First-principles data

Formula; Symmetry; Case; Theory; Remark; Result
rutile GeO₂; #136; H–N complex (Hᵢ–N_O); hybrid DFT (HSE06); N_O–H_i(+4) may not be converged; "metastable transition level ε(4+/5+) measured from the VBM 0.07 eV; metastable transition level ε(4+/5+) measured down from the CBM 3.67 eV; metastable transition level ε(3+/4+) measured from the VBM 0.42 eV; metastable transition level ε(3+/4+) measured down from the CBM 3.32 eV"
ordered SiSe₀.₅S₁.₅; #8; conduction electrons; r2SCAN with spin–orbit coupling; -; "S (900 K, doping 1e+18 cm⁻³) -669 μV/K; S (900 K, doping 1e+19 cm⁻³) -471 μV/K; S (900 K, doping 1e+20 cm⁻³) -276 μV/K; S (900 K, doping 1e+21 cm⁻³) -108 μV/K"
Zn6VO4(PO4)3; P1; -; DFT (r2SCAN); -; formation energy per atom -2.13 eV per atom
C10H16CdN2O4S4; P-1; -; r2SCAN+rVV10; -; "E above hull 218 meV/atom; cohesive energy of the solid 4.32 eV per atom; density 1.98 g/cm³"
Ca3FeRhO6; R-3c; -; r2SCAN+U and HSE06; -; static dielectric constant κ 15.8
La3In2; Immm; -1.2% biaxial strain in the (010) plane; hybrid DFT (HSE06); -; atomic volume 31.9 Å^3/atom
CuC₃N₇H₄; #2; -; r2SCAN+rVV10; -; "maximum magnetic moment on an individual atom 0.55 μB; magnetization 0.00 T; magnetic energy difference ΔE = E_other − EFM (lowest-energy other order) -8 meV per magnetic atom"
MnCu₃O₆; #14; -; hybrid DFT (HSE06); -; "largest magnitude of the magnetisation integrated over one Mn-centred atomic sphere 2.61 μB; largest magnitude of the magnetisation integrated over one Cu-centred atomic sphere 0.49 μB"
BiAu₄Sb; #216; -; DFT (r2SCAN); -; "bare Drude plasma energy 4.70 eV; lowest plasmon excitation energy 11.57 eV; percentage of solar radiation absorbed by an opaque slab 41 %; fraction of daylight transmitted by a 10-nm-thick film 17 %; ⟨ε2^inter⟩ (800–2500 nm) 35"
Zn₂Cu₉Au₃Ba₆As₁₀; #3; far configuration; hybrid DFT (HSE06); -; DOS within ~0.4 eV of EF 0.195 states/eV per atom
AlPt₄Ni; #65; -; DFT (r2SCAN); -; "Al quadrupolar coupling constant CQ (absolute value) 3.13 MHz; frequency of the uppermost Al NQR line 0.926 MHz"
(101) Al₅Cu₂ surface; #139; 8.3 Å thick film; WC; doubtful; DOS within ~0.2 eV of EF 0.344 states/eV per atom
C8H8HoNO9; P-1; -; r2SCAN+rVV10; -; formation energy per atom -1.07 eV per atom
VSbS₂; #15; -; DFT (r2SCAN); -; formation energy per atom -0.76 eV per atom
P4/mmm FeNi(101) on P-3m1 Ge2Sb2Te5(0001); -; -; r2SCAN+rVV10; this method failed a lab check: work of separation; interfacial work of separation 1.43 J/m^2
Nb₄HfO₈; #194; -; hybrid DFT (HSE06); -; formation energy per atom -2.69 eV per atom
SnPbTe₂; #160; -; r2SCAN+rVV10; -; theoretical nonpolar reference bandgap 0.52 eV
Pm-3m KZnF3(110) on P-4m2 CdZnTe2(100) [zincblende (110)], fit 2; -; -; r2SCAN+rVV10; -; "interfacial work of separation 0.453 J/m^2; d_min (film–substrate) 1.96 Å; interface dipole 0.616 eV"
Tl₅Ni₂Sc₄; #10; -; DFT (r2SCAN); -; net magnetization 0.00 μB per atom
CrSr₃Sb₂O₉; #164; -; r2SCAN+U; -; "Cr local moment 2.65 μB; Sb local moment 0.03 μB"
AcNd₂Tl₃Te₆; #12; -; r2SCAN+rVV10; -; "dNN(Nd–Te) 3.18 Å; dNN(Ac–Te) 3.30 Å; dNN(Tl–Te) 3.40 Å"
OsPa₃Cs₂O₁₂; #166; -; hybrid DFT (HSE06); -; largest magnitude of the magnetisation integrated over one Os-centred atomic sphere 0.42 μB
AgPdPtF6; P42nm; -; DFT (r2SCAN); -; net magnetization 0.11 μB per atom
La2BiNF; I-4m2; -; DFT (r2SCAN); -; "Drude plasma energy ħΩ_p 3.92 eV; root-mean-square Fermi velocity 9.16 ×10⁵ m/s; bulk resistivity × electron mean free path 29.4 ×10⁻¹⁶ Ω m²; lowest plasma frequency ωp 0.21 eV; maximum plasma energy ħω_p 4.79 eV; resistivity × MFP along the best axis 19.6 ×10⁻¹⁶ Ω m²"
InCaF₅; #15; Li replacing Ca (Li_Ca); r2SCAN with HSE06 band edges; further charges may be stable; "transition level ε(−/0) measured from the VBM 2.99 eV; transition level ε(−/0) measured down from the CBM 4.38 eV"
(001) AlPtEr surface; #62; top layer Er, then Pt; DFT (r2SCAN); -; surface energy per unit area 1.64 J/m^2
C8H12FeK2N12; R-3; -; hybrid DFT (HSE06); -; "optical dielectric constant 2.48; optical index n 1.57; n_max − n_min 0.096; sub-bandgap reflectance 0.050; electronic polarizability αe 32.5 Å³ per formula unit"
AuBO₂; #12; lattice fixed to that of AgBO₂; HSE12s; -; lowest zone-center optical phonon frequency (negative if imaginary) 88.91 cm^-1
HgCu₂SiS₄; #121; -; r2SCAN with spin–orbit coupling; The undoped crystal's own electrons and holes change the coefficient by 10 μV/K or more up to 10¹⁸ per cm³ at 600 K and up to 10¹⁹ at 900 K, and the second set's often at heavier doping and lower temperature too. Those values, of which some even have their sign reversed, hang on the gap, and on giving electrons and holes the same relaxation time. r2SCAN usually makes a gap too narrow. HSE06 gives these bands a gap of 1.56 eV; "equilibrium electron-hole pair density of the undoped crystal at 600 K 7.2e+16 cm⁻³; equilibrium electron-hole pair density of the undoped crystal at 900 K 1.5e+18 cm⁻³"
TcFeF₆; #2; -; r2SCAN+U; -; "magnetic Curie temperature 79 K; mean-field ordering temperature 114 K; Curie–Weiss temperature -117 K; bandwidth of the spin-wave dispersion 20 meV; spin wave stiffness parameter Dsw 248 meV Å²; exchange stiffness 0.94 pJ/m"
Mo₂NbZrN₄; #25; -; PET-OMat-S (machine-learned potential); -; lowest zone-center optical phonon frequency (negative if imaginary) 162.8 cm^-1
VBaAs₂O₈; #14; -; r2SCAN+U; -; "E above hull 9 meV/atom; density 4.54 g/cm³"